Calculated properties

LaScAl$_{2}$ intermetallic [#123] / PET-OMat-S (machine-learned potential) / unit cell volume (Z = 1): 92.76 Å³ / volume per atom: 23.19 Å³
SiGeCOS [Cc] / PBE / unit cell volume: 346.9 Å³ / number of formula units Z: 4
MgCd$_{2}$ZnS$_{2}$O$_{2}$ [#38] / SevenNet-l3i5 (machine-learned potential) / unit cell volume: 314.9 Å³ / number of atoms in the cell: 16
TiZr$_{2}$O$_{6}$ (titanium zirconium oxide) [#164] / PBE / unit cell volume (Z = 1): 95.46 Å³
W$_{4}$Mo intermetallic [#166] / PBEsol / unit cell volume (hexagonal axes): 234.2 Å³ / number of atoms in the cell: 15
Ga$_{2}$Al$_{3}$P$_{5}$ (gallium aluminum phosphide) [#8] / r2SCAN / unit cell volume: 407.8 Å³ / number of atoms in the cell: 20
HfSi (hafnium silicide) [#63] / PBEsol / unit cell volume (Z = 4): 133.0 Å³ / volume per atom: 16.63 Å³
Tl$_{2}$HgTe$_{2}$ (thallium mercury telluride) [#72] / r2SCAN+rVV10 / unit cell volume: 703.2 Å³ / number of atoms in the cell: 20
HfZr$_{5}$N$_{5}$ (hafnium zirconium nitride) [#12] / r2SCAN / unit cell volume: 287.8 Å³ / number of formula units Z: 2
Sr$_{2}$GdReO$_{6}$ (strontium gadolinium rhenium oxide) [#225] / PBE+U / unit cell volume (40 atoms): 596.8 Å³
K$_{2}$Sn$_{3}$O$_{7}$ (potassium tin oxide) [#2] / r2SCAN+rVV10 / unit cell volume: 381.6 Å³ / number of atoms in the cell: 24
LaHfGe (lanthanum hafnium germanide) [#69] / r2SCAN / unit cell volume: 604.7 Å³ / number of atoms in the cell: 24 / volume per atom: 25.19 Å³